Simulation summary

r2SCAN+rVV10 shifted to the HSE06 gap gives Cs2LiCdBr5 [Cmc2_1, no. 36] a zero-frequency electronic refractive index of 1.75, an ε_inf of 3.07, a refractive index at 589 nm of 1.79, an optical birefringence (λ → ∞) of 0.027, a birefringence at 589 nm of 0.030 and a V-number of 31.
r2SCAN+rVV10 shifted to the HSE06 gap predicts that Ag2SnCl6 [R-3, no. 148] has a zero-frequency electronic refractive index of 1.93, an ε_inf of 3.71, a refractive index at 589 nm of 1.97, an optical birefringence (λ → ∞) of 0.053, a birefringence at 589 nm of 0.060 and a V-number of 26.
r2SCAN shifted to the HSE06 gap predicts that Ba2PuHfO6 [R-3, no. 148] has a zero-frequency electronic refractive index of 1.97, an ε_inf of 3.90, a refractive index at 589 nm of 2.01, an optical birefringence (λ → ∞) of 0.023, a birefringence at 589 nm of 0.026 and a V-number of 44.
r2SCAN+rVV10 shifted to the HSE06 gap gives C11H13Cl2N3OPt [P-1, no. 2] a zero-frequency electronic refractive index of 1.84, an ε_inf of 3.39, a refractive index at 589 nm of 1.91, an optical birefringence (λ → ∞) of 0.416, a birefringence at 589 nm of 0.479 and a V-number of 16.